Calculated properties

W5ReSi (P4/nmm) was studied in r2SCAN meta-GGA, where its net magnetic moment per f.u. equals 0.00 μB.
Within r2SCAN meta-GGA, LaNi4Cd (P63mc) is found to have a net magnetic moment per f.u. of 1.14 μB.